Simulation summary

| Formula | Symmetry | Method | CIELAB lightness L* | CIE a* | CIELAB b* | CIELAB chroma C* |
|---|---|---|---|---|---|---|
| LuCuGa2 | Cmcm | r2SCAN | 81 | -3 | 5 | 6 |
| BaPt2Cu | R-3m | r2SCAN | 72 | 5 | 0.00 | 5 |
| Ca3Ga8Pd3 | Immm | r2SCAN | 81 | -1 | 3 | 3 |
| Ti2O (dititanium oxide) | Cmcm | r2SCAN | 78 | 1 | 0.00 | 1 |
| AgCa2Sb2 | C2/m | r²SCAN+rVV10 | 72 | 2 | 3 | 4 |
| Ni2CuZn5 | I4/mmm | r2SCAN | 72 | 0.00 | -12 | 12 |
| Au6NiZn2 | C2/m | r2SCAN | 88 | -2 | 14 | 14 |
| In3Ir2Y2 | C2/m | r2SCAN | 72 | 2 | -2 | 3 |
| As5Cu4Zr2 | I4/mmm | r2SCAN | 78 | 0.00 | 5 | 5 |
| Bi2PSr2Y2 | I4/mmm | r²SCAN+rVV10 | 66 | 3 | -6 | 7 |
| Ta2Nb3Al | Cmmm | r2SCAN | 82 | -1 | 10 | 10 |
| Ba4Pt | Pm-3m | r2SCAN | 78 | 1 | 20 | 20 |
| B10Ca2Ni | Pbam | r2SCAN | 74 | -3 | 7 | 7 |
| MgNiP | P4/nmm | r2SCAN | 64 | -10 | -6 | 12 |
| CLa2PdRu | P4/mmm | r2SCAN | 76 | -1 | 7 | 7 |
| InZn28 | I-43m | r2SCAN | 95 | 0.00 | -1 | 1 |
| BiMg3N | C2/m | r2SCAN | 77 | 0.00 | 3 | 3 |
| RhSr | P6_3/mmc | r2SCAN | 76 | 1 | -3 | 4 |
| PuS (plutonium monosulfide) | R-3m | r2SCAN | 75 | 5 | 22 | 23 |
| As2La2O2PdRh | P-4m2 | r2SCAN | 64 | -3 | -1 | 3 |
| AuB3Pt6 | P1 | r2SCAN | 78 | 1 | 3 | 3 |
| ClGa4La3 | I4/mcm | r2SCAN | 77 | 0.00 | 0.00 | 0.00 |
| CaMg7Zn5 | Imm2 | r2SCAN | 91 | -1 | 0.00 | 1 |
| GaLa2Ru2 | Cmce | r2SCAN | 79 | 1 | 0.00 | 1 |
| AuCoPd6 | P4/mmm | r2SCAN | 86 | 0.00 | 3 | 3 |
| Ni6PSc12 | Im-3 | r2SCAN | 77 | -2 | 2 | 2 |
| Ge2IrRuYb | I-4m2 | r2SCAN | 73 | 0.00 | 6 | 6 |
| As5Ca8Se | I-4 | r²SCAN+rVV10 | 59 | -3 | -13 | 13 |
| Ag8Sn3 | C2/m | r2SCAN | 87 | 1 | 4 | 4 |
| AgPd4Pt2 | R-3m | r2SCAN | 86 | 2 | 3 | 3 |
| Co3PtZr2 | R-3m | r2SCAN | 81 | 1 | 2 | 3 |
| MoW5 | C2/m | r2SCAN | 80 | -1 | 3 | 3 |